First-principles data

## CaPb₃S₄ in No. 221
rev-vdW-DF2 results
cell volume V: 212.4 Å³
number of atoms in the cell: 8

## Ge2SeTe in R-3m
GGA-PBE results
cell volume V (hexagonal axes): 298.3 Å³
number of atoms in the cell: 12

## ZrSnS₄ in No. 115
PET-OMat-S (machine-learned potential) results
cell volume V: 132.7 Å³
number of atoms in the cell: 6

## PdTeSe in No. 156
PET-OMAD-S (machine-learned potential) results
cell volume V: 63.92 Å³
number of atoms in the cell: 3

## TlRaLaCuO₅ in No. 4
r²SCAN results
cell volume V (Z = 2): 279.2 Å³

## TiO₂-B
rigid-ion Morse (force field) results
remark: doubtful: it relaxed to a cell whose proportions differ from the given one's by over 8%
cell volume V: 294.1 Å³
number of atoms in the cell: 24

## AuZn₅ in No. 189
vdW-DF-C09 results
cell volume V (Z = 1): 82.57 Å³

## Y₃IrC₄ in No. 71
r²SCAN results
cell volume V: 222.7 Å³
number of atoms in the cell: 16
volume per atom: 13.92 Å³